DFT results

[HSE06] Co3TiB [#221]: unit cell volume (5 atoms) = 51.56 Å³
[r2SCAN] SnGe3Te4 [#166]: unit cell volume (hexagonal axes) = 671.6 Å³, number of formula units Z = 3, volume per atom = 27.98 Å³
[r2SCAN+rVV10] Bi2O6C4 [#2]: unit-cell volume = 165.7 Å³, number of formula units Z = 1, volume per atom = 13.81 Å³
[WC] Mo2TaN3 [#189]: unit-cell volume (6 atoms) = 61.58 Å³